{"compound": "ε-Au₃In(010) surface", "system": "terminated by half a layer of Au, with AuIn beneath", "method": "DFT (r2SCAN)", "work function Φ [eV]": 4.7}
{"compound": "HfZr₄C₄(001) surface", "space_group": "#12", "method": "DFT (r2SCAN)", "work function Φ [eV]": 3.1}